Calculated properties

Crystal, Symmetry, System, Theory, Result
VN, I4/mmm, at the lattice parameters of FeN, DFT-PBEsol, avg. NN distance rNN 2.003 Å; average distance from the V site to its 6 nearest neighbors 2.006 Å
Mg2B24C, P-4n2, holes, HSE06+SOC, "S (300 K, doping 1e+18 cm⁻³) 617 μV K⁻¹; S (300 K, doping 1e+19 cm⁻³) 421 μV K⁻¹; S (300 K, doping 1e+20 cm⁻³) 241 μV K⁻¹; S (300 K, doping 1e+21 cm⁻³) 81 μV K⁻¹"
GaZn2AuBa, Imm2, -, DFT-PBEsol, average volume per atom 22 Å^3/atom
diamond cubic Si, Fd-3m, P on Si's site next to interstitial H, DFT-r2SCAN, charge-state transition level (2+/0) referenced to the VBM -0.07 eV
Pd4MnCa2Ge3, P-4m2, -, DFT-r2SCAN, unscreened plasma frequency 3.45 eV; RMS Fermi velocity 4.27 ×10⁵ m/s; λ × ρ0 18.5 ×10⁻¹⁶ Ω m²; lowest free-carrier plasma energy 2.71 eV; largest principal value of ωp 3.76 eV; resistivity–mean free path product along the best axis 15.5 ×10⁻¹⁶ Ω m²
HfScCa2P4, P2/m, -, DFT-r2SCAN, Hf quadrupolar coupling constant CQ (absolute value) 251 MHz; highest Hf NQR frequency 50.7 MHz
AlFe4Ti5, P4/mmm, -, r2SCAN+SOC, spin-only saturation magnetization μ₀M_s 0.15 T
R-3m CuAlO2(01-12) on Cmcm AgCuS(010), -, -, r2SCAN+rVV10, ideal work of separation (W_sep) 0.57 J m⁻²; d_min (film–substrate) 2.30 Å; interfacial dipole -0.76 eV
SrBa3S4, Cmmm, holes, r2SCAN+SOC, "S (900 K, doping 1e+18 cm⁻³) 800 μV K⁻¹; S (900 K, doping 1e+19 cm⁻³) 601 μV K⁻¹; S (900 K, doping 1e+20 cm⁻³) 404 μV K⁻¹; S (900 K, doping 1e+21 cm⁻³) 216 μV K⁻¹"
Y3Si2O6Cl5, C2/m, -, DFT-r2SCAN, electron effective mass mn* (density of states) 3.2 mₑ; effective density of states in the conduction band at 300 K 1.5e+20 per cm³; spacing of the two lowest CBs 0.19 eV; mh 5.1 mₑ; hole density-of-states effective mass 5.4 mₑ; Nv at 300 K 3.2e+20 per cm³
Sn2Se3S, Pm, -, r2SCAN+rVV10, me* 0.44 mₑ
MgRh2Al2, P4/mbm, -, DFT-r2SCAN, partial DOS of Rh 4d states at EF per eV and Rh atom 0.33; partial DOS of Al 3p states at EF per eV and Al atom 0.25
Li3VO4·8H2O, Pc, -, r2SCAN+rVV10, distance between the nearest oxygen and hydrogen atoms 0.98 Å; distance between the nearest vanadium and oxygen atoms 1.70 Å; distance between the nearest lithium and oxygen atoms 1.88 Å
CsHIF7, P-1, -, DFT-r2SCAN, cv at 298 K 0.501 kJ/(kg K)
Cs2TeCl4I2, I4/m, "neutral Te-site vacancy, 36-atom cell, μi = μi(pure element)", DFT-r2SCAN, energy of formation 3.8 eV
Ru3Mo, P63/mmc, -, DFT-PBEsol, ω_log 21.4 meV; London magnetic penetration depth of the defect-free crystal 41 nm; clean-limit coherence length 74 nm; Fermi-surface variation of the superconducting energy gap Δ 46 %; electron–phonon coupling constant times mean square phonon energy 324 meV²